## GaIn3F6 (No. 69), mobile holes (h⁺)
HSE06 + SOC results
Seebeck coefficient at 600 K (doping 1e+18 per cm³): 636 μV/K
Seebeck coefficient at 600 K (doping 1e+19 per cm³): 438 μV/K
Seebeck coefficient at 600 K (doping 1e+20 per cm³): 242 μV/K
Seebeck coefficient at 600 K (doping 1e+21 per cm³): 86 μV/K

## Pd4Al3Sn (P21)
DFT (PBEsol) results
magnetic moment: 0.00 μB/atom

## GaZr4Si (No. 97)
DFT (PBEsol) results
elastic constant C33: 226.4 GPa
elastic constant C44: 101.1 GPa
Poisson's ratio (Hill average): 0.240
longitudinal speed of sound in a polycrystal: 5.861 km/s
transverse speed of sound in a polycrystal: 3.426 km/s
elastic Debye temperature: 421.9 K

## GaIn3Mg (No. 2)
DFT (r2SCAN) results
shear modulus: 13.9 GPa
Young's modulus: 37.8 GPa
Poisson ratio: 0.36
density: 6.23 g/cm³
hydrostatic bulk modulus: 43.2 GPa
universal anisotropy index: 1.3

## Pt3PdV12 (No. 47)
DFT (r2SCAN) results
mean Bader basin volume (V): 11.0 Å³
mean Bader basin volume (Pd): 20.2 Å³
mean Bader basin volume (Pt): 22.6 Å³

## Y6CoNiTe2 (Pm)
hybrid DFT (HSE06) results
density of states within about 0.4 eV of the Fermi level: 0.651 states/eV per atom
energy of mixing from Y3CoTe and Y3NiTe in the P21/m structure: 7.275 meV/atom

## NpBi3Tl3S8 (No. 166)
r2SCAN+rVV10 results
electrons per atom (filled shells, Np 6d): 2.3
electrons per atom (filled shells, Np 5f): 3.9
band centre from the valence band top (filled shells, Np 5f): -0.82 eV
electrons per atom (filled shells, S 3p): 4.6
band centre from the valence band top (filled shells, S 3p): -2.36 eV

## RbFeBr4 (P21/m)
r2SCAN+U+rVV10 results
electron mass (at 18° from [10−1]): 37 m_e

## Pd4Pt3Ag (C2/m)
DFT (r2SCAN) results
states at the Fermi level per eV per atom of its element (Pd 4d): 1.25
states at the Fermi level per eV per atom of its element (Pt 5d): 1.51
states at the Fermi level per eV per atom of its element (Ag 4d): 0.18

## MnNi2ZnN (P4/mmm)
DFT (r2SCAN) results
resistivity times mean free path along worst axis: 19.6 ×10⁻¹⁶ Ω m²

## Pu2PdTlS4 (No. 63)
DFT (r2SCAN) results
magnetic moment: 1.13 μB/atom

## Al5GaFe6 (No. 65)
DFT (r2SCAN) results
magnetic moment: 0.00 μB/atom

## CrPdTeO6 (No. 102)
DFT (r2SCAN) results
plasma frequency: 2.11 eV
rms Fermi velocity: 3.59 ×10⁵ m/s
resistivity times mean free path: 41.2 ×10⁻¹⁶ Ω m²
lowest plasma frequency: 0.15 eV
highest plasma frequency: 2.58 eV
resistivity times mean free path along best axis: 27.5 ×10⁻¹⁶ Ω m²

## Sc3Si (Cmcm)
DFT (r2SCAN) results
density: 3.09 g/cm³
cohesive energy: 4.68 eV/atom
states at Fermi level: 0.592 per eV per atom

## perovskite potassium zinc trifluoride (No. 221), element: F
PBEsol, harmonic results
root-mean-square displacement of F along one axis at 298 K by PBEsol: 0.138 Å

## LiPt5 (No. 123)
OFR2 results
formation energy: -0.14 eV/atom

## MgHf2Rh4Sn (R-3m)
DFT (r2SCAN) results
wavelength (dip in reflectance): 530 nm
reflectance (dip in reflectance): 37 %

## Ba2AgTe (Cmcm)
r2SCAN+rVV10 results
formation energy: -1.11 eV/atom

## Ni6CrSb (No. 123), Mn-on-Ni substitution (Mn_Ni) (next to 2 Cr, 8 Ni and 2 Sb), 1 in 24
DFT (r2SCAN) results
substitution energy: 0.08 eV

## Pr3Rb3P4S16 (No. 2), Pr self-interstitial (Pr_i)
r2SCAN+rVV10 with HSE06 band edges results
remark: further charges may be stable; 4f levels left out
transition level above valence band (+3/+1): 1.50 eV
transition level below conduction band (+3/+1): 1.77 eV
transition level above valence band (0/-1): 2.27 eV
transition level below conduction band (0/-1): 1.00 eV

## Sr3Tm2Si5 (P21/m)
DFT (r2SCAN) results
energy above competing phases: 67 meV/atom
states at Fermi level: 0.45 per eV per atom

## VTaMgO2F8 (No. 8)
HSE06+D3(BJ) results
bulk modulus: 26 GPa

## In2Zn2CaSr (No. 164)
DFT (r2SCAN) results
interband ε2 (0.5 eV): 9.1
interband ε2 (0.75 eV): 25
interband ε2 (1 eV): 23
interband ε2 (1.25 eV): 33
interband ε2 (1.5 eV): 32
interband ε2 (2 eV): 20

## Ti2CoS4 (No. 12), (100)-oriented surface, Co-terminated, with 2 S beneath
DFT (r2SCAN) results
work function: 3.35 eV